Simulation summary

monoclinic silver monofluorophosphate (C2/c), silver self-interstitial (Ag(i)); r2SCAN with HSE06 band edges (remark: further charges may be stable); transition level above valence band (+1/-1) 2.04 eV